DFT results

[r²SCAN+rVV10, harmonic] Rb2PtP2 (Cmcm, No. 63), element: Rb: band-edge frequency ratio f_upper/f_lower of the first phononic bandgap calculated with r2SCAN (1 if no gap exists) = 1.38, phonon zero-point energy computed with the r2SCAN functional = 27.6 meV atom⁻¹, DFT (r2SCAN) vibrational entropy at T = 298 K = 209.0 J/(mol K), r2SCAN Rb-projected mean phonon frequency ⟨ω⟩ = 74 cm-1, average force constant of the Rb atoms from the r2SCAN meta-GGA = 31 N/m, single-axis r.m.s. atomic displacement √⟨u²⟩ of Rb at T = 0 K (r2SCAN meta-GGA) = 0.055 Å
[r²SCAN, harmonic] LaRh2Ge7 (Cmmm, No. 65): band-edge frequency ratio f_upper/f_lower of the first phononic bandgap calculated with r2SCAN (1 if no gap exists) = 1, phonon zero-point energy computed with the r2SCAN functional = 27.3 meV atom⁻¹, DFT (r2SCAN) vibrational entropy at T = 298 K = 382 J/(mol K)
[r²SCAN+rVV10, harmonic] RbAgS (P6_3/mmc, No. 194): band-edge frequency ratio f_upper/f_lower of the first phononic bandgap calculated with r2SCAN (1 if no gap exists) = 1.16, phonon zero-point energy computed with the r2SCAN functional = 22.6 meV atom⁻¹, DFT (r2SCAN) vibrational entropy at T = 298 K = 129.0 J/(mol K)
[r²SCAN, harmonic] LiSrSb (P63/mmc), element: Sr: band-edge frequency ratio f_upper/f_lower of the first phononic bandgap calculated with r2SCAN (1 if no gap exists) = 1.29, phonon zero-point energy computed with the r2SCAN functional = 30.7 meV atom⁻¹, DFT (r2SCAN) vibrational entropy at T = 298 K = 111.6 J/(mol K), r2SCAN harmonic phonon heat capacity at 298 K = 69.6 J/(mol K), r2SCAN Sr-projected mean phonon frequency ⟨ω⟩ = 97 cm-1
[r²SCAN+D4, harmonic] lithium tetrachloroiodate (LiICl4) (P-1, No. 2): band-edge frequency ratio f_upper/f_lower of the first phononic bandgap calculated with r2SCAN (1 if no gap exists) = 1.04, phonon zero-point energy computed with the r2SCAN functional = 29.3 meV atom⁻¹, DFT (r2SCAN) vibrational entropy at T = 298 K = 222.6 J/(mol K)
[r²SCAN, harmonic] Li2Ti2CO2 (R-3m, No. 166): band-edge frequency ratio f_upper/f_lower of the first phononic bandgap calculated with r2SCAN (1 if no gap exists) = 1.06, phonon zero-point energy computed with the r2SCAN functional = 79.8 meV atom⁻¹, DFT (r2SCAN) vibrational entropy at T = 298 K = 93.8 J/(mol K), r2SCAN harmonic phonon heat capacity at 298 K = 122.5 J/(mol K)
[r²SCAN, harmonic] LiNbO3-type lithium tantalate (LiTaO3): band-edge frequency ratio f_upper/f_lower of the first phononic bandgap calculated with r2SCAN (1 if no gap exists) = 1.05, phonon zero-point energy computed with the r2SCAN functional = 69.5 meV atom⁻¹, DFT (r2SCAN) vibrational entropy at T = 298 K = 90.0 J/(mol K); vs experiment: standard entropy = 90 J/(mol K) (hexagonal, 298 K)
[r²SCAN, harmonic] Rb3AgO (P6_3/mmc, No. 194), element: Ag: band-edge frequency ratio f_upper/f_lower of the first phononic bandgap calculated with r2SCAN (1 if no gap exists) = 1.47, phonon zero-point energy computed with the r2SCAN functional = 18.8 meV atom⁻¹, DFT (r2SCAN) vibrational entropy at T = 298 K = 259.5 J/(mol K), r2SCAN Ag-projected mean phonon frequency ⟨ω⟩ = 34 cm-1, average force constant of the Ag atoms from the r2SCAN meta-GGA = 8 N/m
[r²SCAN, harmonic] BaInPbH (P3m1, No. 156), element: Ba: band-edge frequency ratio f_upper/f_lower of the first phononic bandgap calculated with r2SCAN (1 if no gap exists) = 1.07, phonon zero-point energy computed with the r2SCAN functional = 47.5 meV atom⁻¹, DFT (r2SCAN) vibrational entropy at T = 298 K = 155.6 J/(mol K), r2SCAN Ba-projected mean phonon frequency ⟨ω⟩ = 72 cm-1, average force constant of the Ba atoms from the r2SCAN meta-GGA = 47 N/m, single-axis r.m.s. atomic displacement √⟨u²⟩ of Ba at T = 0 K (r2SCAN meta-GGA) = 0.0439 Å
[r²SCAN, harmonic] fluoroperovskite cesium calcium fluoride (CsCaF3): band-edge frequency ratio f_upper/f_lower of the first phononic bandgap calculated with r2SCAN (1 if no gap exists) = 1.07, phonon zero-point energy computed with the r2SCAN functional = 35.6 meV atom⁻¹, DFT (r2SCAN) vibrational entropy at T = 298 K = 164.5 J/(mol K)
[harmonic phonons (r²SCAN, with PBE+U's Born charges)] MgNpO4 (Cmmm): band-edge frequency ratio f_upper/f_lower of the first phononic bandgap calculated with r2SCAN (1 if no gap exists) = 1, ω_max (r2SCAN) = 791 cm-1, lowest Γ-point optical phonon frequency (r2SCAN, negative if imaginary) = 120 cm-1, r2SCAN harmonic phonon heat capacity at 298 K = 117.0 J/(mol K)
[r²SCAN, harmonic] Li2Tl (Cmcm, No. 63): band-edge frequency ratio f_upper/f_lower of the first phononic bandgap calculated with r2SCAN (1 if no gap exists) = 1.31, phonon zero-point energy computed with the r2SCAN functional = 36.5 meV atom⁻¹, DFT (r2SCAN) vibrational entropy at T = 298 K = 102.9 J/(mol K)
[r²SCAN+rVV10, harmonic] LuSc2O3Cl3 (Pmmn, No. 59): band-edge frequency ratio f_upper/f_lower of the first phononic bandgap calculated with r2SCAN (1 if no gap exists) = 1, phonon zero-point energy computed with the r2SCAN functional = 52.8 meV atom⁻¹, DFT (r2SCAN) vibrational entropy at T = 298 K = 223.2 J/(mol K)
[r²SCAN, harmonic] CaAgSb (P63mc): band-edge frequency ratio f_upper/f_lower of the first phononic bandgap calculated with r2SCAN (1 if no gap exists) = 1, phonon zero-point energy computed with the r2SCAN functional = 21.6 meV atom⁻¹, DFT (r2SCAN) vibrational entropy at T = 298 K = 127.8 J/(mol K)
[r²SCAN+rVV10, harmonic] niobium pentachloride (NbCl5) (P-1, No. 2): band-edge frequency ratio f_upper/f_lower of the first phononic bandgap calculated with r2SCAN (1 if no gap exists) = 1.08, phonon zero-point energy computed with the r2SCAN functional = 34.7 meV atom⁻¹, DFT (r2SCAN) vibrational entropy at T = 298 K = 210.0 J/(mol K), r2SCAN harmonic phonon heat capacity at 298 K = 136.8 J/(mol K); vs experiment: NbCl5 (C2/m): standard entropy = 214.05 J/(mol K) (polycrystal, 298.15 K, vapour pressure), heat capacity = 147.9 J/(mol K) (polycrystal, 298.15 K, drop calorimetry)
[r²SCAN, harmonic] Sr2AlSbO6 (C2/m, No. 12), element: Sb: band-edge frequency ratio f_upper/f_lower of the first phononic bandgap calculated with r2SCAN (1 if no gap exists) = 1.02, phonon zero-point energy computed with the r2SCAN functional = 64.7 meV atom⁻¹, DFT (r2SCAN) vibrational entropy at T = 298 K = 200 J/(mol K), r2SCAN Sb-projected mean phonon frequency ⟨ω⟩ = 262 cm-1, average force constant of the Sb atoms from the r2SCAN meta-GGA = 651 N/m